* tetragonal RbTl<sub>2</sub>MnCl<sub>5</sub> (No. 140): r²SCAN+U+rVV10 sizes of spin moments (with spin-orbit coupling, Mn) 4.31 μB
* Pd14PtZn (Amm2): DFT (r2SCAN) sizes of spin moments (with spin-orbit coupling, Pt) 0.28 μB, net spin moment (with spin-orbit coupling) 4.13 μB per formula unit
* MnPt7Sb2 (I4/mmm): DFT (r2SCAN) sizes of spin moments (with spin-orbit coupling, Mn) 4.13 μB
* cubic TaNi<sub>3</sub>S<sub>4</sub> (No. 215): DFT (r2SCAN) sizes of spin moments (with spin-orbit coupling, Ni) 0.82 μB, net spin moment (with spin-orbit coupling) 2.99 μB per formula unit
* CrPt6Au (P4/mmm): DFT (r2SCAN) sizes of spin moments (with spin-orbit coupling, Cr) 2.98 μB
* NbV2Te6 (C2/m): r²SCAN+rVV10 sizes of spin moments (with spin-orbit coupling, V) 1.67 μB
* tetragonal TiMnCo<sub>2</sub>Ir<sub>2</sub>In<sub>2</sub> (No. 115): DFT (r2SCAN) sizes of spin moments (with spin-orbit coupling, Ti) 0.41 μB, sizes of spin moments (with spin-orbit coupling, Mn) 3.66 μB, sizes of spin moments (with spin-orbit coupling, Co) 1.42 μB, net spin moment (with spin-orbit coupling) 5.54 μB per formula unit
* MnIn2I8 (C2/m): r²SCAN+U+rVV10 sizes of spin moments (with spin-orbit coupling, Mn) 4.63 μB
* orthorhombic ordered TiMnIrGa<sub>0.5</sub>Al<sub>0.5</sub> (No. 21): DFT (r2SCAN) sizes of spin moments (with spin-orbit coupling, Mn) 3.66 μB
* Tl2Ag2USe4 (C2/m, no. 12): r²SCAN+rVV10 sizes of spin moments (with spin-orbit coupling, U) 1.92 μB, net spin moment (with spin-orbit coupling) 1.92 μB per formula unit
* Ta8VC4S8 (R-3m): DFT (r2SCAN) sizes of spin moments (with spin-orbit coupling, V) 2.19 μB
* tetragonal Sr<sub>2</sub>MnPt<sub>7</sub>P<sub>3</sub> (No. 119): DFT (r2SCAN) sizes of spin moments (with spin-orbit coupling, Mn) 4.28 μB, net spin moment (with spin-orbit coupling) 4.76 μB per formula unit